DFT results

We ran RPBE on Y5Ir2Bi [I4/mcm, #140] (compare: mixture) and found that its GGA-RPBE atomic volume is 27.04 Å^3/atom and its RPBE formation energy is -0.754 eV atom⁻¹. When YHBrI [P63mc, #186] is calculated with DFT-LDA, the V/N is 22.6 Å^3/atom.